r²SCAN gives YTaON2 (P1) an average Bader volume of Y of 12.6 Å3, an average Bader volume of Ta of 9.6 Å3, an average Bader volume of O of 12.5 Å3 and an average Bader volume of N of 13.6 Å3.
r²SCAN gives francium silver iridium fluoride (Fr₂AgIrF₆) (Fm-3m, #225) an average Bader volume of Fr of 34.3 Å3, an average Bader volume of Ag of 18.7 Å3, an average Bader volume of Ir of 13.7 Å3 and an average Bader volume of F of 13.4 Å3.
r²SCAN+rVV10 predicts that NaAlTeS (Cc) has an average Bader volume of Na of 10.6 Å3, an average Bader volume of Al of 6.5 Å3, an average Bader volume of Te of 52.5 Å3 and an average Bader volume of S of 38.2 Å3.
r²SCAN predicts that the Mo-Rh-Pt compound MoRh₂Pt₂ (C2/m, #12) has an average Bader volume of Mo of 12.3 Å3, an average Bader volume of Rh of 14.1 Å3 and an average Bader volume of Pt of 16.3 Å3.